First-principles data

Task: estimate the DFT-LDA result for ZnCdSe2 [P-4m2, no. 115].
Answer: energy of mixing from ZnSe and CdSe in the F-43m structure 13.09 meV/atom